r2SCAN run on melt-quenched amorphous Al50N50, Y atom occupying an Al site, averaged over sites, EF − Ev = 0, μ(Y) = E(hcp Y) and μ(Al) = E(fcc Al) per atom (remark: the same calculation in HSE06 failed its lab check in oxides; a learned potential made the glass) finished: defect formation energy (q = +1) = 0.58 eV, defect formation energy (q = 0) = 0.69 eV, defect formation energy (q = -1) = 3.36 eV
r2SCAN run on ZrTi2C3 (I4/mmm), (110) slab, 6.7 Å slab finished: specific surface energy = 1.63 J/m²
r2SCAN run on NiPd3Cu4 (Immm) finished: shortest Ni–Cu bond length = 2.43 Å, shortest Cu–Cu distance = 2.49 Å, shortest Ni–Pd bond length = 2.54 Å, shortest Pd–Cu bond length = 2.57 Å
r2SCAN+U+rVV10 run on C6H10CoO6 (C2/c) finished: per-atom electron population of the occupied O(2p) states = 4.7, centre of gravity of the occupied O 2p states with respect to the top of the valence band = -3.83 eV
r2SCAN run on BaMgH2O2At2 (Cm) (remark: without LO-TO splitting) finished: highest-frequency Γ mode without LO–TO splitting = 3707 cm-1
r2SCAN+rVV10 run on P-3m1 HfS2(0001) on F-43m AlSb(110) finished: W_sep = 0.201 J/m², shortest interfacial contact distance = 3.48 Å, interface dipole (ID) = 0.268 eV
r2SCAN+rVV10 run on rhombohedral SrCN2 (01-12) grown on cubic LaAlO3 (110), fit 2 finished: W_sep = 0.956 J/m², shortest interfacial contact distance = 2.07 Å, interface dipole (ID) = -1.15 eV
r2SCAN run on amorphous SiO2/largely crystalline HfO2 with an oxide layer of Sr, at 10.9×10¹⁴ cations/cm² (remark: a learned potential made the glass; this method failed its lab check) finished: threshold voltage shift = -1.608 V, thickness increase = 3.806 Å, ΔE per cation vs. crystalline oxide = -0.891 eV
r2SCAN+rVV10 run on CmHBr2 (P6_3/mmc), evaluated at temperature T = 600 K finished: phonon frequency below which 50% of the heat is carried = 48 cm-1, phonon frequency below which 90% of the heat is carried = 97 cm-1
r2SCAN run on Mo2SbS2 (P2_1/m) finished: worst-axis ρ0λ = 88.7 ×10⁻¹⁶ Ω m²
r2SCAN run on Tl3CeF7 (Cm) finished: average Bader charge of Tl = 0.89 e, average Bader charge of Ce = 2.62 e, average Bader charge of F = -0.76 e
r2SCAN run on CaCu6As4 (I4/mmm) finished: calculated Eg = 0.00 eV
r2SCAN+U run on cubic CaMn7O12 finished: Re εr at 633 nm wavelength = 2.2, imaginary part of the dielectric function at 633 nm = 2.6
r2SCAN run on NbMnGa2 (P4/mmm) finished: ħω_p = 3.67 eV, RMS Fermi velocity = 5.23 ×10⁵ m/s, product of resistivity and mean free path = 20.3 ×10⁻¹⁶ Ω m², lowest plasma frequency ωp = 3.40 eV, maximum plasma frequency = 4.16 eV, resistivity × MFP along the best axis = 15.6 ×10⁻¹⁶ Ω m²
r2SCAN run on YSc4S4 (C2/m) finished: Y-site Vzz = -1.75 ×10²¹ V/m², EFG asymmetry parameter η at the Y site = 0.33
r2SCAN run on Mo2Pt9Zn (P4/mmm) finished: density of electronic states at εF = 0.73 per eV per atom
PBEsol+DMFT run on Mg3Ni4P4 (C2/m) finished: maximum dynamically screened moment of a d shell in the paramagnetic state = 0.058 Bohr magnetons, largest instantaneous d-electron local moment = 0.963 Bohr magnetons
r2SCAN run on moganite (silicon(IV) oxide) (C2/c), (110) slab, terminated by Si over O finished: filled surface-state position with respect to the VB maximum = 2.45 eV, unoccupied surface-state position below the conduction band edge = 1.04 eV, scalar surface stress ½ Tr f (positive if tensile) = -0.5 N/m
r2SCAN + spin-orbit coupling run on Cs2VCl6 (I4/mmm) finished: V orbital moment for magnetization along the a axis = -0.007 Bohr magnetons, orbital contribution to the V magnetic moment with spins oriented along the c axis = -0.027 Bohr magnetons
r2SCAN run on cesium lead fluorocarbonate (P-6m2) finished: hull distance = 0.0 meV atom⁻¹, E_coh per atom = 4.86 eV atom⁻¹, ρ = 5.50 g/cm³, E_form (SOC) = -1.877 eV atom⁻¹
r2SCAN run on Mg2TaN3 (C2/c), at 600 K finished: frequency at which the normalised accumulated lattice thermal conductivity for 100 nm crystallites reaches 50% = 90 cm-1, frequency at which the normalised accumulated lattice thermal conductivity for 100 nm crystallites reaches 90% = 320 cm-1
r2SCAN run on Sc6MnIn2 (P-62m) finished: per-atom electron population of the occupied In(5p) states = 2.8, occupied In 5p band centre relative to EF = -1.87 eV
r2SCAN+U run on Li2TlCeBr6 (R3) finished: Ce atomic magnetic moment μ(Ce) = 1.01 Bohr magnetons
r2SCAN+rVV10 with HSE06 band edges run on cubic TiN (100) contact on tetragonal KN3 (001) (remark: this method failed a lab check: a barrier's change between two metals on one substrate) finished: Schottky barrier height for electrons = 1.09 eV, Schottky barrier height for holes = 4.43 eV